Within PBEsol, Ru5Pt3 (space group Amm2) is found to have a density of states within about 0.2 eV of the Fermi level of 1.279 states/eV per atom, a shear modulus (Hill average) of 129.9 GPa, a Young's modulus (Hill average) of 343.8 GPa, a Poisson's ratio (Hill average) of 0.324, a longitudinal speed of sound in a polycrystal of 5.540 km/s and a transverse speed of sound in a polycrystal of 2.830 km/s.

Within HSE06, hexagonal MoN (space group P6$_3$/mmc, no. 194) (+2.4% [1-100] uniaxial strain) is found to have a density of states within about 0.2 eV of the Fermi level of 0.289 states/eV per atom, an energy relative to the unstrained cell of 10.16 meV/atom and a uniaxial stress, positive in tension of 13.54 GPa.

rhombohedral CoAuSn$_6$ (space group R-3, no. 148) was studied in HSE06, where its density of states within about 0.2 eV of the Fermi level equals 0.397 states/eV per atom.

Within HSE06, the tetragonal LaPtPdAl$_2$(100) surface (space group P4/nmm, no. 129) (4.4 Å thick film) (remark: doubtful) is found to have a density of states within about 0.2 eV of the Fermi level of 0.410 states/eV per atom.

Hf2FeSi (space group Amm2) was studied in HSE06, where its density of states within about 0.2 eV of the Fermi level equals 0.223 states/eV per atom and its mean Fermi velocity equals 4.143 10⁵ m/s.

Ni5CdP (space group P4/mmm) was studied in OFR2, where its density of states within about 0.2 eV of the Fermi level equals 0.886 states/eV per atom.

Within PBEsol, the (11-20) surface of Mn4NiAuN2 (space group P-6m2) (5.6 Å film) is found to have a density of states within about 0.2 eV of the Fermi level of 0.827 states/eV per atom, a spin polarisation near the Fermi level of -22.10 % and a largest spin moment on one atom of 2.707 μB.

Within r2SCAN, rhombohedral Ni$_4$Cu$_3$ (space group R3, no. 146) is found to have a density of states within about 0.2 eV of the Fermi level of 0.832 states/eV per atom, a spin polarisation near the Fermi level of -60.64 % and a largest spin moment on one atom of 0.549 μB.